DFT results

We ran PBE+D3(BJ) on AuGaSSe (space group P-6m2) (remark: doubtful) and found that its volume of the unit cell (Z = 2) is 194.0 Å³.

We ran HSE03 on SrPt2SiAl (space group I-4m2, No. 119) and found that its volume of the unit cell (10 atoms) is 193.8 Å³.

We ran GGA-PBEsol on Ag3Co3SeS5 (space group Cm, No. 8) and found that its volume of the unit cell is 407.6 Å³, its number of formula units Z is 2 and its volume per atom is 16.98 Å³.

When Zn6NAsBi2 (space group Fm-3m, No. 225) is calculated with MACE-MPA-0 (machine-learned potential), the volume of the unit cell (40 atoms) is 768.2 Å³.

When La4Pd3O8 (space group I4/mmm, No. 139) is calculated with MACE-MPA-0 (machine-learned potential), the volume of the unit cell is 450.4 Å³ and the number of formula units Z is 2.

When DyOBr (space group R-3m, No. 166) is calculated with vdW-DF3-opt2, the volume of the unit cell (hexagonal axes, Z = 6) is 370.6 Å³.

When CaIrO3 (space group Cmcm) is calculated with r2SCAN+rVV10, the volume of the unit cell is 223.6 Å³ and the number of formula units Z is 4.

When CeRhIn5 (space group P4/mmm, No. 123) is calculated with LAK, the volume of the unit cell (7 atoms) is 177.2 Å³.